Cu6Zn2N in P4/mmm
functional: HSE
volume of the conventional unit cell: 110.7 Å³
number of formula units Z: 1

Na7Co2O6 in C2/c
functional: GGA-PBE
volume of the conventional unit cell (60 atoms): 880.8 Å³
volume per atom: 14.68 Å³

Sb3As5Se12 in Pm
functional: rev-vdW-DF2
volume of the conventional unit cell: 512.6 Å³
number of formula units Z: 1

CuAu-type NiPt
functional: EAM (force field)
volume of the conventional unit cell: 25.22 Å³
number of atoms in the cell: 2

PtAl in #87
functional: r²SCAN
volume of the conventional unit cell (16 atoms): 264.6 Å³

Ce2HSe2F in #187
functional: r²SCAN
volume of the conventional unit cell (6 atoms): 119.5 Å³

La4Sc4Ge4CN in #65
functional: PET-OMat-S (machine-learned potential)
volume of the conventional unit cell: 637.2 Å³
number of atoms in the cell: 28
volume per atom: 22.76 Å³

BeCdHgSe3 in Cm
functional: HSE
volume of the conventional unit cell (12 atoms): 294.1 Å³

AgMn(PO4)2 in #12
functional: r²SCAN
volume of the conventional unit cell (Z = 2): 276.5 Å³
volume per atom: 11.52 Å³

hcp Ru in P63/mmc
functional: LAK
volume of the conventional unit cell: 28.12 Å³
number of atoms in the cell: 2

CuY3S3TeSe in #174
functional: PET-OMat-S (machine-learned potential)
volume of the conventional unit cell: 323.5 Å³
number of atoms in the cell: 9

Ti2Ir in #139
functional: r²SCAN
volume of the conventional unit cell: 91.44 Å³
number of formula units Z: 2

Ta3Mn8Mg in P3m1
functional: GGA-PBEsol
volume of the conventional unit cell (Z = 1): 151.2 Å³

NaCuInGaTe4 in I-4
functional: HISS+SOC
volume of the conventional unit cell (Z = 2): 512.5 Å³

CrPdAu6 in #12
functional: r²SCAN
volume of the conventional unit cell (16 atoms): 271.2 Å³
volume per atom: 16.95 Å³

ordered CoGe0.25Si0.75 in #146
functional: GGA-PBEsol
volume of the conventional unit cell (hexagonal axes, 24 atoms): 261.2 Å³